Computed values

Q: What does r2SCAN meta-GGA give for Cu3Au-type TiPt3?
A: The Fermi-level density of states g(EF) in the presence of SOC is 0.24 per eV per atom and the cohesive energy with SOC is 5.92 eV/atom.

Q: What does r2SCAN meta-GGA give for Cr1 Mo1 W1 (space group #107)?
A: The Fermi-level density of states g(EF) in the presence of SOC is 0.48 per eV per atom.

Q: What does r²SCAN+rVV10 give for Ag3 Pd3 Te8 (space group #166)?
A: The Fermi-level density of states g(EF) in the presence of SOC is 0.67 per eV per atom.

Q: What does r2SCAN meta-GGA give for Fe9 Hf1 Ta2 (space group #166)?
A: The Fermi-level density of states g(EF) in the presence of SOC is 0.54 per eV per atom and the cohesive energy with SOC is 5.28 eV/atom.

Q: What does r2SCAN meta-GGA give for Cu1 Pd6 Te1 (space group #12)?
A: The Fermi-level density of states g(EF) in the presence of SOC is 0.43 per eV per atom.

Task: estimate the r2SCAN meta-GGA result for Ag1 Ni1 Te1 (space group #129).
Answer: Fermi-level density of states g(EF) in the presence of SOC 0.54 per eV per atom

Task: estimate the r2SCAN meta-GGA result for CoSn2 (space group C2/m).
Answer: Fermi-level density of states g(EF) in the presence of SOC 0.41 per eV per atom

Task: estimate the r2SCAN meta-GGA result for Ir13 Ni3 (space group #38).
Answer: Fermi-level density of states g(EF) in the presence of SOC 1.13 per eV per atom and cohesive energy with SOC 5.98 eV/atom

Task: estimate the r2SCAN meta-GGA result for Ni2 Pd3 Pt3 (space group #71).
Answer: Fermi-level density of states g(EF) in the presence of SOC 0.85 per eV per atom

Task: estimate the r2SCAN meta-GGA result for Ge4 Ir3 Y2 Zn1 (space group #115).
Answer: Fermi-level density of states g(EF) in the presence of SOC 0.47 per eV per atom

Task: estimate the r²SCAN+rVV10 result for Te4 Ti1 (space group #124).
Answer: Fermi-level density of states g(EF) in the presence of SOC 0.30 per eV per atom

Task: estimate the r2SCAN meta-GGA result for Ta2MoIr (space group Fm-3m).
Answer: Fermi-level density of states g(EF) in the presence of SOC 0.64 per eV per atom

Q: What does r2SCAN meta-GGA give for Ga4 Ir3 La2 Pt1 (space group #115)?
A: The Fermi-level density of states g(EF) in the presence of SOC is 0.52 per eV per atom.

Task: estimate the r2SCAN meta-GGA result for Al2 Au1 Mo1 (space group #123).
Answer: Fermi-level density of states g(EF) in the presence of SOC 0.27 per eV per atom

Q: What does r2SCAN meta-GGA give for Sr2Pt4Ga3As (space group P-4m2)?
A: The Fermi-level density of states g(EF) in the presence of SOC is 0.39 per eV per atom.

Q: What does r2SCAN meta-GGA give for Ca3 Pd8 Sb1 (space group #160)?
A: The Fermi-level density of states g(EF) in the presence of SOC is 0.61 per eV per atom.

Q: What does r2SCAN meta-GGA give for Au1 Mg1 Y1 Zn1 (space group #216)?
A: The Fermi-level density of states g(EF) in the presence of SOC is 0.50 per eV per atom.

Task: estimate the r2SCAN meta-GGA result for Y5Co2Pt (space group I4/mcm).
Answer: Fermi-level density of states g(EF) in the presence of SOC 0.81 per eV per atom and cohesive energy with SOC 4.75 eV/atom

Task: estimate the r2SCAN meta-GGA result for Au3 Ga4 Ge1 La2 (space group #115).
Answer: Fermi-level density of states g(EF) in the presence of SOC 0.37 per eV per atom

Q: What does r²SCAN+rVV10 give for K3MnPu2Se6 (space group C2/m)?
A: The Fermi-level density of states g(EF) in the presence of SOC is 0.42 per eV per atom.

Q: What does r2SCAN meta-GGA give for Ca2IrPdSn4 (space group Amm2)?
A: The Fermi-level density of states g(EF) in the presence of SOC is 0.36 per eV per atom.

Q: What does r²SCAN+rVV10 give for HgAsP (space group P-1)?
A: The Fermi-level density of states g(EF) in the presence of SOC is 0.28 per eV per atom.

Q: What does r2SCAN meta-GGA give for Hf5 Sb2 Sn1 (space group #140)?
A: The Fermi-level density of states g(EF) in the presence of SOC is 0.62 per eV per atom.

Task: estimate the r2SCAN meta-GGA result for Al1 Au2 Pd3 (space group #65).
Answer: Fermi-level density of states g(EF) in the presence of SOC 0.25 per eV per atom